DFT results

Calculations on Li4Cl3F (Pm-3m) with DFT (PBEsol) (remark: doubtful: the cell and its end members may not have kept one structure) yield an energy of mixing from LiF and LiCl in the Fm-3m structure of 110.6 meV/atom.